Computed values

With PBEsol+SOC, we obtain for PuCoC₂ (space group Amm2) an electronic DOS in a window of about ±0.2 eV centered on the Fermi energy of 1.415 states/eV per atom, a largest single-site spin moment (m_max) of 4.288 Bohr magnetons and a magnitude of the largest atomic orbital magnetic moment of 2.513 Bohr magnetons.

Calculations on YNbGa (space group P4/nmm) with r²SCAN yield an electronic DOS in a window of about ±0.2 eV centered on the Fermi energy of 0.522 states/eV per atom, a ħω_p (directional average) of 3.620 eV, an unscreened plasma energy in the basal plane of 4.305 eV, an ωp ∥ c of 1.496 eV, a ρ0λ averaged over transport directions of 20.80 10⁻¹⁶ Ω m² and a basal-plane ρλ of 15.23 10⁻¹⁶ Ω m².

Calculations on LaCoZn (space group P6̄2m) (on the lattice of LaIrZn) with optB86b-vdW yield an electronic DOS in a window of about ±0.2 eV centered on the Fermi energy of 0.758 states/eV per atom.

Calculations on BaAg₂Zn₂(100) surface (space group I4/mmm) (7.1 Å film) with WC (remark: doubtful) yield an electronic DOS in a window of about ±0.2 eV centered on the Fermi energy of 0.397 states/eV per atom.

With PBEsol, we obtain for MnAu6Li (space group C2/m) (on the lattice of MnAu6Zn) an electronic DOS in a window of about ±0.2 eV centered on the Fermi energy of 0.353 states/eV per atom, a spin polarization ratio near the Fermi energy of -22.81 % and a largest single-site spin moment (m_max) of 4.040 Bohr magnetons.

With HSEsol, we obtain for the (110) surface of RhCo2Al3 (space group P4/mmm) (4.1 Å film) an electronic DOS in a window of about ±0.2 eV centered on the Fermi energy of 0.338 states/eV per atom, a spin polarization ratio near the Fermi energy of -11.66 % and a largest single-site spin moment (m_max) of 1.726 Bohr magnetons.

With HSEsol+SOC, we obtain for Hf₂TaNbGe₂ (space group Immm) (+4.5% shear strain between [001] and [010]) an electronic DOS in a window of about ±0.2 eV centered on the Fermi energy of 0.349 states/eV per atom.

Calculations on Mn₂Sn (space group P6̄2m) (spins alternating (0001) planes) with vdW-DF-cx yield an electronic DOS in a window of about ±0.2 eV centered on the Fermi energy of 0.930 states/eV per atom, a spin polarization ratio near the Fermi energy of 26.53 % and a largest single-site spin moment (m_max) of 3.082 Bohr magnetons.

Calculations on ScNiBi2 (space group P4/nmm) with vdW-DF-cx yield an electronic DOS in a window of about ±0.2 eV centered on the Fermi energy of 0.637 states/eV per atom.

With optPBE-vdW, we obtain for TaNb₃AsBi₃ (space group Pmm2) (-2.4% uniaxial strain along [010]) an electronic DOS in a window of about ±0.2 eV centered on the Fermi energy of 0.325 states/eV per atom, an E_strain of 3.801 meV atom⁻¹ and a uniaxial normal stress (compression negative) of -2.139 GPa.

Calculations on VFeCoGe (space group F4̄3m) (on the lattice of VFeCoSi) with r2SCAN-L yield an electronic DOS in a window of about ±0.2 eV centered on the Fermi energy of 0.388 states/eV per atom, an average band velocity magnitude at EF of 2.051 10⁵ m/s, a spin polarization ratio near the Fermi energy of 91.04 % and a largest single-site spin moment (m_max) of 1.068 Bohr magnetons.

Calculations on VTiNbS₆ (space group Cm) (-1.5% uniaxial strain along [010]) with r2SCAN+D3(BJ) yield an electronic DOS in a window of about ±0.2 eV centered on the Fermi energy of 0.188 states/eV per atom, a spin polarization ratio near the Fermi energy of 54.17 % and a largest single-site spin moment (m_max) of 1.225 Bohr magnetons.

With WC, we obtain for Zr2TiC2 (space group P4/mbm) an electronic DOS in a window of about ±0.2 eV centered on the Fermi energy of 0.825 states/eV per atom.

With PBEsol+SOC, we obtain for NpS (space group Fm3̄m) (remark: doubtful: the average over energy may be far from the value at the Fermi level itself, and can even change the other way) an electronic DOS in a window of about ±0.2 eV centered on the Fermi energy of 2.580 states/eV per atom.

With PBEsol, we obtain for BaLuTe2 (space group P4/mmm) an electronic DOS in a window of about ±0.2 eV centered on the Fermi energy of 0.486 states/eV per atom, an average band velocity magnitude at EF of 6.065 10⁵ m/s, a GH of 20.11 GPa, a Hill Young's modulus EH of 52.22 GPa, an elastic constant C11 of 69.06 GPa and an elastic constant C12 of 55.96 GPa.

With PBEsol, we obtain for Sc₂IrCu (space group Fm3̄m) (+2.4% biaxial strain in the (110) plane) an electronic DOS in a window of about ±0.2 eV centered on the Fermi energy of 0.599 states/eV per atom, an average band velocity magnitude at EF of 4.746 10⁵ m/s, an E_strain of 11.58 meV atom⁻¹ and an average in-plane stress (tensile positive) of 4.638 GPa.

Calculations on V2CSb (space group P63/mmc) (+3% biaxial strain in the (0001) plane) with r2SCAN+D3(BJ)-ATM yield an electronic DOS in a window of about ±0.2 eV centered on the Fermi energy of 0.902 states/eV per atom, an E_strain of 23.08 meV atom⁻¹ and an average in-plane stress (tensile positive) of 9.020 GPa.

With r2SCAN+D3(BJ)-ATM, we obtain for La3Cu2Zn4 (space group C2/m) (+1.2% shear strain between [100] and [010]) an electronic DOS in a window of about ±0.2 eV centered on the Fermi energy of 0.768 states/eV per atom, an E_strain of 0.202 meV atom⁻¹ and a τ of 0.248 GPa.

Calculations on MnCu₄S₅ (space group I4̄) with PBEsol yield an electronic DOS in a window of about ±0.2 eV centered on the Fermi energy of 0.448 states/eV per atom, a spin polarization ratio near the Fermi energy of 38.15 %, a GH of 23.83 GPa, a Hill Young's modulus EH of 66.01 GPa, an elastic constant C11 of 123.0 GPa and an elastic constant C12 of 78.76 GPa.

With r2SCAN+rVV10, we obtain for PbSi₂CGe₂ (space group P3m1) (+1% biaxial strain in the (11-20) plane) an electronic DOS in a window of about ±0.2 eV centered on the Fermi energy of 0.047 states/eV per atom, an E_strain of 2.339 meV atom⁻¹ and an average in-plane stress (tensile positive) of 1.851 GPa.

Calculations on the (110) surface of V4Ru3Co (space group P4/mmm) (6.3 Å film) with r²SCAN (remark: doubtful) yield an electronic DOS in a window of about ±0.2 eV centered on the Fermi energy of 0.972 states/eV per atom, a spin polarization ratio near the Fermi energy of 31.41 % and a largest single-site spin moment (m_max) of 1.569 Bohr magnetons.

Calculations on Pd5Hf (space group Cmmm) with HSE06 yield an electronic DOS in a window of about ±0.2 eV centered on the Fermi energy of 0.218 states/eV per atom.

Calculations on ZrVAs (space group I4/mmm) with r²SCAN yield an electronic DOS in a window of about ±0.2 eV centered on the Fermi energy of 0.585 states/eV per atom.

With HISS, we obtain for Y2Al3Si2 (space group C2/m) (-1.2% biaxial strain in the (100) plane) an electronic DOS in a window of about ±0.2 eV centered on the Fermi energy of 0.243 states/eV per atom.

Calculations on LaPd₆Sb (space group P4/mmm) with r²SCAN yield an electronic DOS in a window of about ±0.2 eV centered on the Fermi energy of 0.317 states/eV per atom, a GH of 43.35 GPa, a Hill Young's modulus EH of 117.5 GPa, an elastic constant C11 of 183.7 GPa, an elastic constant C12 of 101.3 GPa and an elastic constant C13 of 117.9 GPa.

With HSE06, we obtain for LaAu₂Si₂ (space group P4/nmm) (on the lattice of UAu2Si2) an electronic DOS in a window of about ±0.2 eV centered on the Fermi energy of 0.239 states/eV per atom.

Calculations on HgSe (space group I4̄3m) with LDA yield an electronic DOS in a window of about ±0.2 eV centered on the Fermi energy of 0.127 states/eV per atom.

With r²SCAN, we obtain for MoNi₄ (space group I4/m) an electronic DOS in a window of about ±0.2 eV centered on the Fermi energy of 0.984 states/eV per atom.

Calculations on VZrPtS₆ (space group P3m1) with PBEsol yield an electronic DOS in a window of about ±0.2 eV centered on the Fermi energy of 0.318 states/eV per atom, a spin polarization ratio near the Fermi energy of 72.21 % and a largest single-site spin moment (m_max) of 1.559 Bohr magnetons.

With SCAN, we obtain for Hf₂FeIn (space group P4/mmm) an electronic DOS in a window of about ±0.2 eV centered on the Fermi energy of 0.778 states/eV per atom.

With PBEsol, we obtain for Ti₂N₂Se (space group P3̄m1) (on the lattice of Hf2N2Se) an electronic DOS in a window of about ±0.2 eV centered on the Fermi energy of 0.251 states/eV per atom.

With r²SCAN, we obtain for SrNi₂Cu₃ (space group P6/mmm) (remark: doubtful) an electronic DOS in a window of about ±0.2 eV centered on the Fermi energy of 0.500 states/eV per atom.